hexagonal N₄SiSrW in P6₃
functional: r²SCAN
shear modulus: 48 GPa
Young's modulus: 122 GPa

orthorhombic MgSiO₃ (magnesium metasilicate) in Pbca, Si_Mg center, crystallographic site 8c, frac. coords. [0.14, 0.12, 0.15]
functional: r²SCAN with HSE06 band edges
remark: further charges may be stable
emission width at 300 K (hole capture at charge 0): 0.90 eV